Computed values

- LiEuO2 (space group Pnma): r2SCAN (remark: the crystal is unstable) energy required to release solid Li2O -0.12 eV per formula unit